With DFT-r2SCAN, we obtain for Ni2Pd2Zn3 in R-3m a nearest neighbours (Zn–Zn) of 2.43 Å, a nearest neighbours (Ni–Zn) of 2.49 Å and a nearest neighbours (Pd–Zn) of 2.55 Å. Calculations on PuTiI4 in C2/m with DFT-HSE06 yield a calculated least direct gap of 0.68 eV. Calculations on C13H13BrN2O2 in P21 with r2SCAN+rVV10 yield a field gradient Vzz (Br) of 73.7 ×10²¹ V/m², a field gradient's asymmetry (Br) of 0.08, a quadrupole coupling size (Br) of 550 MHz and a highest NQR line (Br) of 275 MHz. Calculations on neutral Ta_{Zr} in Zr4TaN4 in I4/m (36-atom cell) with DFT-r2SCAN yield a density of states within about 0.4 eV of the Fermi level of 0.297 states/eV per atom. With r2SCAN+rVV10, we obtain for BN on phosphorene a binding energy of 16.9 meV/Å², a spacing of 3.53 Å and an interface dipole of -0.203 eV. With DFT-r2SCAN, we obtain for KInCl4 in I41/a a mean electronic relative permittivity of 2.618, a long-wavelength refractive index (mean over directions) of 1.618 and a birefringence (extraordinary less ordinary index) of -0.006. Calculations on MnCo3Ni12 in P4/mmm with BEEF-vdW yield a magnetic moment of 1.00 μB/atom. Calculations on Gd2I5 in P21/m with r2SCAN+rVV10 yield an other spins edge below the valence band top of 1.85 eV and an other spins edge above the conduction band bottom of 0.07 eV. With DFT-r2SCAN, we obtain for MgZn2N2 in Ibca a volume of 11.6 Å³/atom. Calculations on Sc3AuAl2 in P4/mmm with DFT-r2SCAN yield a permittivity at 633 nm (ε1) of -2.3 and a permittivity at 633 nm (ε2) of 21. Calculations on KAg2FeV2O8 in P-3 with DFT-HSE06 yield a calculated band gap of 3.16 eV. Calculations on the (10-10) surface plane of ScAl2 in P63/mmc (13.8 Å film) with DFT-r2SCAN yield a work function of 3.67 eV. Calculations on GdRuSi in P4/nmm with DFT-r2SCAN yield a wavelength (dip in reflectance) of 400 nm and a reflectance (dip in reflectance) of 36 %. With DFT-r2SCAN, we obtain for Y2AgAu in Fm-3m a formation energy of -0.63 eV/atom. With HSE06 + SOC, we obtain for MgCd4O5 in I-4 a undoped Seebeck coefficient (900 K) of -735 μV/K. Calculations on MnNi6Ga in P4/mmm with DFT-r2SCAN yield a magnetic moment of 0.81 μB/atom. With r2SCAN+rVV10, we obtain for Na2PbUTe4 in P2/m a volume of 32.7 Å³/atom. With HSE06 + SOC, we obtain for hole transport in KTlCl4 in I41/a (remark: The holes are so heavy that they may hop rather than move in bands, which the calculation assumes) a highest power factor over relaxation time (300 K) of 9.9 ×10¹⁰ W/(m K² s), a highest power factor over relaxation time (600 K) of 14 ×10¹⁰ W/(m K² s) and a highest power factor over relaxation time (900 K) of 15 ×10¹⁰ W/(m K² s). Calculations on TiGeO4 in I-4 with DFT-HSE06 yield a formation energy of -2.42 eV/atom. With r2SCAN+rVV10, we obtain for a self-trapped hole polaron in TeSe2 in R-3m (remark: no self-trapped carrier was found) a trapping energy of 0.00 eV. With r2SCAN + SOC, we obtain for Fe3NiRh4 in Pmmm a spin magnetisation of 1.66 T. With DFT-r2SCAN, we obtain for V4WCr3 in Pmmm a magnetisation of 0.18 T and a spin polarisation at Fermi level of -34 %. Calculations on Zr3Ru in Cmcm with DFT-r2SCAN yield a mean Bader charge (Zr) of 0.76 e and a mean Bader charge (Ru) of -2.27 e. With DFT-r2SCAN, we obtain for HfNbNi14 in P4/mmm a calculated band gap of 0.00 eV. With r2SCAN+U, we obtain for Mn4O7F in P21 a plasma frequency of 0.48 eV, a rms Fermi velocity of 1.31 ×10⁵ m/s, a resistivity times mean free path of 310 ×10⁻¹⁶ Ω m², a lowest plasma frequency of 0.45 eV, a highest plasma frequency of 0.54 eV and a resistivity times mean free path along best axis of 242 ×10⁻¹⁶ Ω m². With DFT-r2SCAN, we obtain for LaCu6Ga4 in P-6m2 a mean Bader charge (La) of 1.48 e, a mean Bader charge (Cu) of -0.21 e and a mean Bader charge (Ga) of -0.06 e. With DFT-r2SCAN, we obtain for TiAuSn in P63mc (remark: metallic, and in good metals electrons carry most of the heat) a bulk over shear modulus of 2.70, a longitudinal sound speed of 3.59 km/s, a transverse sound speed of 1.79 km/s, a mean sound speed of 2.00 km/s, a Debye temperature of 221 K and a minimum lattice thermal conductivity of 0.55 W/(m K). Calculations on Mg3HfPt12 in P4/mmm with DFT-r2SCAN yield an absorption of a small sphere in water (400 to 700 nm) of 11 μm²/μm³ and an absorption of a small sphere in water (700 to 1350 nm) of 4.9 μm²/μm³. With DFT-r2SCAN, we obtain for Ba3Pb(SO4)4 in Pm a field gradient Vzz (Pb) of -8.57 ×10²¹ V/m² and a field gradient's asymmetry (Pb) of 0.13. With DFT-r2SCAN, we obtain for Bi(CO3)F in P-62m a refractive indices for light polarised (across c) of 1.960 and a refractive indices for light polarised (along c) of 2.195. Calculations on melt-quenched amorphous tantalum titanium tellurium oxide (Ta/(Ta+Ti+Te) = 0.35, Ti/(Ta+Ti+Te) = 0.07) with r2SCAN+rVV10 (remark: a learned potential made the glass) yield a Cahill-Pohl minimum thermal conductivity at 300 K of 0.66 W/(m K), a Cahill-Pohl minimum thermal conductivity at high temperature of 0.69 W/(m K), a longitudinal speed of sound of 3.52 km/s and a transverse speed of sound of 2.02 km/s. Measurements on CaIn2S4 (spinel, Fd-3m) find a density of 4.1 g/cm³. Calculations on CaIn2S4 in Cccm with SCAN yield a density of 3.83 g/cm³.